Computed values

Sr3P [#166] was studied in r2SCAN+rVV10, where its unscreened Drude plasma energy equals 1.83 eV, its smallest principal Drude plasma energy ħω_p equals 1.22 eV, its lowest volume plasmon energy Ep equals 9.32 eV, its fraction of incident sunlight absorbed by an opaque specimen equals 62 %, its visible light transmission (VLT) through a 10 nm film equals 64 % and its hyperbolic bandwidth equals 0.00 eV.

Pd2AuIn2 [#36] was studied in r²SCAN, where its unscreened Drude plasma energy equals 5.65 eV, its smallest principal Drude plasma energy ħω_p equals 4.69 eV, its lowest volume plasmon energy Ep equals 11.00 eV, its negative of the ratio of the real to the imaginary part of the permittivity at 633 nm equals 0.53, its fraction of incident sunlight absorbed by an opaque specimen equals 32 % and its visible light transmission (VLT) through a 10 nm film equals 31 %.

SrCd2Ga2 [I4/mmm] was studied in r²SCAN, where its unscreened Drude plasma energy equals 5.68 eV, its smallest principal Drude plasma energy ħω_p equals 5.11 eV, its lowest volume plasmon energy Ep equals 10.69 eV, its fraction of incident sunlight absorbed by an opaque specimen equals 42 %, its visible light transmission (VLT) through a 10 nm film equals 24 % and its hyperbolic bandwidth equals 0.00 eV.

Sr2In7Ge [#115] was studied in r²SCAN, where its unscreened Drude plasma energy equals 4.18 eV, its smallest principal Drude plasma energy ħω_p equals 1.54 eV, its lowest volume plasmon energy Ep equals 11.04 eV, its negative of the ratio of the real to the imaginary part of the permittivity at 633 nm equals 0.00, its fraction of incident sunlight absorbed by an opaque specimen equals 37 % and its visible light transmission (VLT) through a 10 nm film equals 17 %.

MnCoRuZn [#216] was studied in r²SCAN, where its unscreened Drude plasma energy equals 2.37 eV, its lowest volume plasmon energy Ep equals 15.13 eV, its negative of the ratio of the real to the imaginary part of the permittivity at 633 nm equals 0.01, its fraction of incident sunlight absorbed by an opaque specimen equals 39 %, its visible light transmission (VLT) through a 10 nm film equals 16 % and its mean interband ε″ (800–2500 nm) equals 48.

Nb6WIr [#38] was studied in r²SCAN, where its unscreened Drude plasma energy equals 5.66 eV, its smallest principal Drude plasma energy ħω_p equals 5.15 eV, its lowest volume plasmon energy Ep equals 13.74 eV, its negative of the ratio of the real to the imaginary part of the permittivity at 633 nm equals 0.36, its fraction of incident sunlight absorbed by an opaque specimen equals 31 % and its visible light transmission (VLT) through a 10 nm film equals 16 %.

Within r²SCAN, Mg4RhPd2 [#65] is found to have an unscreened Drude plasma energy of 4.98 eV, a smallest principal Drude plasma energy ħω_p of 4.67 eV, a negative of the ratio of the real to the imaginary part of the permittivity at 633 nm of 0.80, a fraction of incident sunlight absorbed by an opaque specimen of 31 %, a visible light transmission (VLT) through a 10 nm film of 34 % and a hyperbolic bandwidth of 0.00 eV.

Sr2IrPt3Sn4 [P-4m2] was studied in r²SCAN, where its unscreened Drude plasma energy equals 4.10 eV, its smallest principal Drude plasma energy ħω_p equals 1.95 eV, its lowest volume plasmon energy Ep equals 12.56 eV, its negative of the ratio of the real to the imaginary part of the permittivity at 633 nm equals 0.63, its fraction of incident sunlight absorbed by an opaque specimen equals 38 % and its visible light transmission (VLT) through a 10 nm film equals 36 %.

Within r²SCAN, YZr2Cu6 [P6/mmm] is found to have an unscreened Drude plasma energy of 4.22 eV, a lowest volume plasmon energy Ep of 13.51 eV, a negative of the ratio of the real to the imaginary part of the permittivity at 633 nm of 1.0, a fraction of incident sunlight absorbed by an opaque specimen of 34 %, a visible light transmission (VLT) through a 10 nm film of 32 % and a hyperbolic bandwidth of 0.00 eV.

Sr2RhIrN2 [#47] was studied in r²SCAN, where its unscreened Drude plasma energy equals 5.37 eV, its smallest principal Drude plasma energy ħω_p equals 1.56 eV, its lowest volume plasmon energy Ep equals 12.73 eV, its negative of the ratio of the real to the imaginary part of the permittivity at 633 nm equals 0.49 and its fraction of incident sunlight absorbed by an opaque specimen equals 43 %.

Pd8SbAs2 [#12] was studied in r²SCAN, where its unscreened Drude plasma energy equals 4.29 eV, its smallest principal Drude plasma energy ħω_p equals 3.43 eV, its lowest volume plasmon energy Ep equals 16.65 eV, its negative of the ratio of the real to the imaginary part of the permittivity at 633 nm equals 0.15, its fraction of incident sunlight absorbed by an opaque specimen equals 42 % and its visible light transmission (VLT) through a 10 nm film equals 30 %.

Within r²SCAN, SrLaAgZn [F-43m] is found to have an unscreened Drude plasma energy of 4.15 eV, a lowest volume plasmon energy Ep of 3.47 eV, a transparency window width above the plasmon energy of 0.00 eV, a negative of the ratio of the real to the imaginary part of the permittivity at 633 nm of 0.17, a fraction of incident sunlight absorbed by an opaque specimen of 40 % and a visible light transmission (VLT) through a 10 nm film of 36 %.

Within r2SCAN+rVV10, GeP [P-3m1] is found to have an unscreened Drude plasma energy of 2.91 eV, a lowest volume plasmon energy Ep of 18.23 eV, an interband transition threshold of 0.65 eV, a fraction of incident sunlight absorbed by an opaque specimen of 48 %, a visible light transmission (VLT) through a 10 nm film of 17 % and a hyperbolic bandwidth of 0.00 eV.

Within r²SCAN, Pd12GaBi3 [#123] is found to have an unscreened Drude plasma energy of 3.15 eV, a smallest principal Drude plasma energy ħω_p of 2.55 eV, a negative of the ratio of the real to the imaginary part of the permittivity at 633 nm of 0.10, a fraction of incident sunlight absorbed by an opaque specimen of 37 %, a visible light transmission (VLT) through a 10 nm film of 13 % and a hyperbolic bandwidth of 0.00 eV.

Within r²SCAN, Pd5Ga2 [#62] is found to have an unscreened Drude plasma energy of 3.05 eV, a smallest principal Drude plasma energy ħω_p of 2.74 eV, a negative of the ratio of the real to the imaginary part of the permittivity at 633 nm of 0.26, a fraction of incident sunlight absorbed by an opaque specimen of 37 %, a visible light transmission (VLT) through a 10 nm film of 22 % and a hyperbolic bandwidth of 0.00 eV.

La2PdPt3Ga2 [#156] was studied in r²SCAN, where its unscreened Drude plasma energy equals 4.65 eV, its smallest principal Drude plasma energy ħω_p equals 3.66 eV, its lowest volume plasmon energy Ep equals 12.23 eV, its negative of the ratio of the real to the imaginary part of the permittivity at 633 nm equals 0.29, its fraction of incident sunlight absorbed by an opaque specimen equals 40 % and its visible light transmission (VLT) through a 10 nm film equals 40 %.